Task: estimate the DFT (LDA) result for SnSbAs2 in Cm, No. 8.
Answer: volume of the conventional unit cell (Z = 2) 193.0 Å³

Q: What does PET-MAD-S 1.6 (machine-learned potential) give for PbZnTi2 in P4/mmm, No. 123?
A: The volume of the conventional unit cell is 71.52 Å³ and the number of atoms in the cell is 4.

Q: What does DFT (r2SCAN) give for AgCuLa2Ge2 in P-6m2, No. 187?
A: The volume of the conventional unit cell (6 atoms) is 139.0 Å³.

Task: estimate the DFT (r2SCAN) result for anti-K2NiF4-type Ca4As2O.
Answer: volume of the conventional unit cell 316.4 Å³ and number of atoms in the cell 14

Task: estimate the DFT-PBEsol result for Co4LuB in P6/mmm, No. 191.
Answer: volume of the conventional unit cell (Z = 2) 138.7 Å³

Task: estimate the vdW-DF2 result for HfIr5Al4 in P4/mmm.
Answer: volume of the conventional unit cell (Z = 1) 153.6 Å³

Q: What does DFT (r2SCAN) give for Si2TeS3 in C2, No. 5?
A: The volume of the conventional unit cell is 309.1 Å³, the number of formula units Z is 2 and the volume per atom is 25.76 Å³.

Task: estimate the DFT (r2SCAN) result for Ta4La2O13 in I4/mmm, No. 139.
Answer: volume of the conventional unit cell (Z = 2) 493.6 Å³

Q: What does hybrid DFT (HSE06) give for lithium selenogallate in P-4m2, No. 115?
A: The volume of the conventional unit cell is 92.44 Å³ and the number of formula units Z is 1.

Task: estimate the vdW-DF-cx result for PtNiIr10 in I4/mmm, No. 139.
Answer: volume of the conventional unit cell 336.8 Å³ and number of atoms in the cell 24

Task: estimate the DFT-PBEsol result for MoZr2C2 in P-6m2, No. 187.
Answer: volume of the conventional unit cell (Z = 2) 140.7 Å³ and volume per atom 14.07 Å³

Q: What does r2SCAN+rVV10 give for lead(II) disulfate in P-1, No. 2?
A: The volume of the conventional unit cell is 265.0 Å³ and the number of atoms in the cell is 20.

Q: What does DFT (r2SCAN) give for ZnHgZr in P6_3/mmc, No. 194?
A: The volume of the conventional unit cell is 113.9 Å³ and the number of formula units Z is 2.

Q: What does PET-MAD-S 1.6 (machine-learned potential) give for Al4C2Sn in R3m, No. 160?
A: The volume of the conventional unit cell (hexagonal axes, 21 atoms) is 318.4 Å³.

Q: What does PBE+U give for FeF2 in P42/mnm?
A: The volume of the conventional unit cell (Z = 2) is 75.78 Å³.

Task: estimate the DFT (r2SCAN) result for Al10Si2O19 in Pm, No. 6.
Answer: volume of the conventional unit cell 346.6 Å³ and number of formula units Z 1

Q: What does DFT-PBEsol give for Cu in R-3m?
A: The volume of the conventional unit cell (hexagonal axes) is 101.8 Å³ and the number of atoms in the cell is 9.

Task: estimate the DFT (r2SCAN) result for AuLaSi in Imma, No. 74.
Answer: volume of the conventional unit cell 279.0 Å³, number of formula units Z 4 and volume per atom 23.25 Å³

Task: estimate the rev-vdW-DF2 result for In2Ga2SSe3 in Pm.
Answer: volume of the conventional unit cell 212.0 Å³ and number of atoms in the cell 8

Q: What does DFT (r2SCAN) give for SrPt2Zn4 in P42/mnm?
A: The volume of the conventional unit cell is 247.7 Å³ and the number of formula units Z is 2.

Q: What does DFT (r2SCAN) give for TiFe4In in F-43m?
A: The volume of the conventional unit cell is 331.2 Å³ and the number of formula units Z is 4.

Task: estimate the DFT (r2SCAN) result for La3Ag2NiSn3 in P-62m.
Answer: volume of the conventional unit cell 223.8 Å³ and number of formula units Z 1

Q: What does DFT-PBE give for YLuO3 in R32?
A: The volume of the conventional unit cell (hexagonal axes) is 431.9 Å³, the number of formula units Z is 6 and the volume per atom is 14.40 Å³.

Q: What does DFT (r2SCAN) give for gallium(III) antimonide?
A: The volume of the conventional unit cell (8 atoms) is 229.5 Å³.

Task: estimate the DFT (r2SCAN) result for YNbO3 in Pnma.
Answer: volume of the conventional unit cell (20 atoms) 246.0 Å³ and volume per atom 12.30 Å³

Q: What does DFT (r2SCAN) give for sodium hydroselenide in R3m, No. 160?
A: The volume of the conventional unit cell (hexagonal axes) is 174.2 Å³, the number of atoms in the cell is 9 and the volume per atom is 19.35 Å³.

Q: What does DFT (r2SCAN) give for Al2Ni6B in Fm-3m, No. 225?
A: The volume of the conventional unit cell (36 atoms) is 382.7 Å³.

Q: What does WC give for Ga2Mg in I4/mmm, No. 139?
A: The volume of the conventional unit cell is 110.8 Å³ and the number of formula units Z is 2.

Q: What does DFT-PBE give for D022 vanadium trialuminide?
A: The volume of the conventional unit cell (8 atoms) is 117.8 Å³ and the volume per atom is 14.73 Å³.

Task: estimate the DFT (r2SCAN) result for CsLiSc2O4 in R3m.
Answer: volume of the conventional unit cell (hexagonal axes) 325.9 Å³ and number of atoms in the cell 24

Q: What does r2SCAN+rVV10 give for tetragonal PbTiO3 in P4mm?
A: The volume of the conventional unit cell (Z = 1) is 63.20 Å³.

Task: estimate the DFT (r2SCAN) result for HgSn2PbTe4 in P2/m, No. 10.
Answer: volume of the conventional unit cell (8 atoms) 255.4 Å³